DFT results

At the r2SCAN meta-GGA level, orthorhombic B₁₀Ca₂Ni (space group #55) shows an elastic tensor component C44 of 87.8 GPa, an elastic tensor component C55 of 89.2 GPa and an elastic tensor component C66 of 201 GPa.
At the r2SCAN meta-GGA level, monoclinic La₂PdPt (space group #11) shows an elastic tensor component C46 of 2.1 GPa.
According to r2SCAN meta-GGA, tetragonal La₂Mo₃O₁₂ (space group #113) has an elastic tensor component C11 of 90.5 GPa, an elastic tensor component C12 of 37.7 GPa, an elastic tensor component C13 of 32.4 GPa, an elastic tensor component C33 of 81.5 GPa, an elastic tensor component C44 of 18.3 GPa and an elastic tensor component C66 of 22.4 GPa.
At the r²SCAN+rVV10 level, orthorhombic Ba₂S₄Ti (space group #62) shows an elastic tensor component C44 of 7.0 GPa, an elastic tensor component C55 of 19.3 GPa and an elastic tensor component C66 of 21.9 GPa.
According to r2SCAN meta-GGA, orthorhombic Co₆ScZn₆ (space group #71) has an elastic tensor component C44 of 27.2 GPa, an elastic tensor component C55 of 31.5 GPa and an elastic tensor component C66 of 70.0 GPa.
According to r²SCAN+U, triclinic CuNi₂O₂₄P₆Ti₃ (space group #1) has an elastic tensor component C24 of -18.0 GPa, an elastic tensor component C25 of 5.0 GPa, an elastic tensor component C26 of -18.2 GPa, an elastic tensor component C34 of -3.1 GPa, an elastic tensor component C35 of -20.4 GPa and an elastic tensor component C36 of -3.1 GPa.
At the r2SCAN meta-GGA level, cubic CCl₃Gd₃ (space group #214) shows an elastic tensor component C11 of 126 GPa, an elastic tensor component C12 of 16.1 GPa and an elastic tensor component C44 of 25.3 GPa.
According to r2SCAN meta-GGA, orthorhombic AlZnZr₃ (space group #63) has an elastic tensor component C11 of 159 GPa, an elastic tensor component C12 of 101 GPa, an elastic tensor component C13 of 65.3 GPa, an elastic tensor component C22 of 117 GPa, an elastic tensor component C23 of 101 GPa and an elastic tensor component C33 of 158 GPa.